Computed values

Al₅Pt₂Y (space group Immm)
functional: r²SCAN
distance to the convex hull: 86 meV per atom
atomization energy per atom: 5.11 eV/atom
DOS at EF: 0.26 per eV per atom
bare electronic specific heat coefficient γ: 4.96 mJ/(mol K²)
theoretical density: 7.15 g/cm³
DFT+SOC formation energy: -0.920 eV/atom

ZnAg₅Sr₆ (space group Cmmm)
functional: r²SCAN
distance to the convex hull: 60 meV per atom
atomization energy per atom: 2.43 eV/atom
DOS at EF: 0.84 per eV per atom
bare electronic specific heat coefficient γ: 23.8 mJ/(mol K²)
theoretical density: 5.29 g/cm³

AlFe₂MnC (space group C2/m)
functional: r²SCAN
distance to the convex hull: 77 meV per atom
atomization energy per atom: 4.84 eV/atom
DOS at EF: 0.32 per eV per atom
bare electronic specific heat coefficient γ: 3.75 mJ/(mol K²)
theoretical density: 5.92 g/cm³

WTi (space group Fd3̄m)
functional: r²SCAN
distance to the convex hull: 36 meV per atom
atomization energy per atom: 6.34 eV/atom
DOS at EF: 1.38 per eV per atom
bare electronic specific heat coefficient γ: 6.52 mJ/(mol K²)
theoretical density: 11.93 g/cm³
DFT+SOC formation energy: -0.003 eV/atom

PtBa₂Si₃ (space group Fmmm)
functional: r²SCAN
distance to the convex hull: 14 meV per atom
atomization energy per atom: 4.71 eV/atom
DOS at EF: 0.54 per eV per atom
bare electronic specific heat coefficient γ: 7.68 mJ/(mol K²)
theoretical density: 6.00 g/cm³
DFT+SOC formation energy: -0.745 eV/atom

AlGa₂Ca (space group Pnma)
functional: r²SCAN
distance to the convex hull: 16 meV per atom
atomization energy per atom: 3.30 eV/atom
DOS at EF: 0.26 per eV per atom
bare electronic specific heat coefficient γ: 2.44 mJ/(mol K²)
theoretical density: 4.07 g/cm³

CuMn₃Ca₂Ge₄ (space group P4̄m2)
functional: r²SCAN
distance to the convex hull: 6 meV per atom
atomization energy per atom: 3.81 eV/atom
DOS at EF: 0.25 per eV per atom
bare electronic specific heat coefficient γ: 6.0 mJ/(mol K²)
theoretical density: 5.37 g/cm³

Au₂Cu₅Rh (space group I4/mmm)
functional: r²SCAN
distance to the convex hull: 30 meV per atom
atomization energy per atom: 3.98 eV/atom
DOS at EF: 0.26 per eV per atom
bare electronic specific heat coefficient γ: 4.88 mJ/(mol K²)
theoretical density: 12.67 g/cm³
DFT+SOC formation energy: -0.016 eV/atom